Computed values

TaNbC2 (R-3m) | PET-OMat-S (machine-learned potential) | cell volume V (hexagonal axes, 12 atoms) 136.0 Å³ | volume per atom 11.33 Å³
Lu1 Nb1 O4 (I4₁/amd) | MACE-MPA-0 (machine-learned potential) | volume of the conventional unit cell 345.2 Å³ | number of atoms in the cell 24